{"compound": "BaFeAtO₆", "space_group": "#149", "method": "r2SCAN+U", "electron effective mass [m_0]": 0.86}